{"compound": "BaMnO2", "space_group": "#62", "method": "r2SCAN+U", "formation energy per atom [eV per atom]": -2.45}
{"compound": "VB2", "space_group": "#12", "method": "r2SCAN", "formation energy per atom [eV per atom]": -0.70, "experimental value": "VB2 (hexagonal, P6/mmm): formation enthalpy -203.8 kJ/mol (298 K)"}
{"compound": "CsPbRuBr6", "space_group": "#5", "method": "r2SCAN+rVV10", "formation energy per atom [eV per atom]": -0.95}
{"compound": "CrPt9Au2", "space_group": "P4/mmm", "method": "MS1", "remark": "doubtful: it includes the strain energy of another functional's geometry", "formation energy per atom [eV per atom]": -0.08}
{"compound": "AuCu2In4", "space_group": "#12", "method": "HSE06", "remark": "doubtful: it includes the strain energy of another functional's geometry", "formation energy per atom [eV per atom]": -0.10}
{"compound": "Pb7S5Se2", "space_group": "#12", "method": "SCAN+rVV10", "remark": "doubtful: it includes the strain energy of another functional's geometry", "formation energy per atom [eV per atom]": -0.60}
{"compound": "Cs2SnCl4Br2", "space_group": "I4/mmm", "method": "TM", "formation energy per atom [eV per atom]": -1.66}
{"compound": "NbV5Fe6", "space_group": "Cmmm", "method": "r2SCAN", "formation energy per atom [eV per atom]": -0.02}
{"compound": "wulfenite (PbMoO4)", "space_group": "#88", "method": "r2SCAN+rVV10", "formation energy per atom [eV per atom]": -2.00, "experimental value": "formation enthalpy -1053.1 kJ/mol (tetragonal, 298 K)"}
{"compound": "Y2TaCo2", "space_group": "#71", "method": "vdW-DF-cx", "remark": "doubtful: it includes the strain energy of another functional's geometry", "formation energy per atom [eV per atom]": -0.19}
{"compound": "Ag2InGaTe4", "space_group": "#82", "method": "r2SCAN", "formation energy per atom [eV per atom]": -0.36}
{"compound": "SrPd2GaSi", "space_group": "#129", "method": "HSE06", "formation energy per atom [eV per atom]": -0.82}